DFT results

We ran r2SCAN on Tb₅NiBi₂ (Pnma) and found that its cell volume is 887.0 Å³ and its number of atoms in the cell is 32.
When VO(PO₄) (C2/m) is calculated with r²SCAN+rVV10, the cell volume is 320.9 Å³, the number of atoms in the cell is 28 and the volume per atom is 11.46 Å³.
When Rh₃AgCu₂Al₂ (Pmmm) is calculated with PBEsol, the cell volume (Z = 1) is 105.7 Å³ and the volume per atom is 13.22 Å³.
We ran PET-OMat-S (machine-learned potential) on Cd₅ZnS₅Se (P31m) and found that its cell volume is 308.2 Å³, its number of formula units Z is 1 and its volume per atom is 25.68 Å³.